First-principles data

formula  symmetry  system  method  remark  net magnetic moment [μB per atom]  experiment
Fe2CoNi2Ir7  Cmmm  1:1 superlattice  DFT (PBEsol)  -  0.43  -
NaTlNpF6  P-31c  -  r2SCAN meta-GGA  -  0.00  -
Sn3VMo3SbO16  Cmm2  -  r2SCAN meta-GGA  the magnetic order is undecided  0.14  -
KNaPuBr6  P-31c  -  r2SCAN+U  -  0.44  -
LiPbWF8  I-4  -  r2SCAN+U  -  0.09  -
La5Cu2In  I4/mcm  -  r2SCAN meta-GGA  -  0.10  -
Ba2LaYPd4  Pm  -  r2SCAN meta-GGA  -  0.00  -
Mn5Pd15B  P4/mmm  -  r2SCAN meta-GGA  -  1.14  -
UFe2Zn20  Fd-3m  -  r2SCAN meta-GGA  -  0.06  -
ZnCrP2O7  P21/c  -  r2SCAN+U  -  0.00  -
C15 TaCo2  -  -  r2SCAN meta-GGA  -  1.04  -
Cu3Pt2O5  P42/m  -  r2SCAN+U  -  0.00  -
BaAu  Cmcm  -  r2SCAN meta-GGA  -  0.00  -
PuHfBr6  C2/m  -  r2SCAN+rVV10  -  0.00  -
YAl2  Cmmm  -  r2SCAN meta-GGA  -  0.00  -
Mg2MnPd6  P42/mnm  -  r2SCAN meta-GGA  -  0.50  -
FeRh4AuGa2  P4/mmm  (001)-plane biaxial strain: -3%  HSE06 hybrid DFT  -  0.58  -
AgBSe2  I-42d  -  r2SCAN+rVV10  -  0.00  -
Ba6CaNi2W3O18  P-3m1  -  r2SCAN meta-GGA  -  0.00  -
Ba2ZnZrS5  Pnma  -  r2SCAN meta-GGA  -  0.00  -
MnPtF6  R-3  uniaxially strained by +1% along [11-20]  HISS  -  0.00  -
LaNiCu2  Pmma  -  r2SCAN+rVV10  -  0.00  -
AsHS2  Pna21  -  r2SCAN meta-GGA  -  0.00  -
Fe2Rh6Pd  C2/m  -  r2SCAN meta-GGA  -  0.00  -
Ba3ScIr2O9  P-3m1  -  r2SCAN meta-GGA  -  0.20  -
Li5Nb5WO18  P1  -  HSE06 hybrid DFT  -  0.00  -
KVNiAs2  I-4m2  -  r2SCAN meta-GGA  -  0.00  -
FeSb2  Pnnm  -  r2SCAN meta-GGA  -  0.00  -
CoNi  P-6m2  -  DFT (PBEsol)  -  1.19  Co0.5Ni0.5 (alloy, Fm-3m): saturation moment per atom = 1.14 μB
V6W5Mn  Immm  -  r2SCAN meta-GGA  -  0.00  -
CsNaZn3O4  Cm  -  r2SCAN meta-GGA  -  0.00  -
TiNiAg  I4mm  -  r2SCAN meta-GGA  -  0.00  -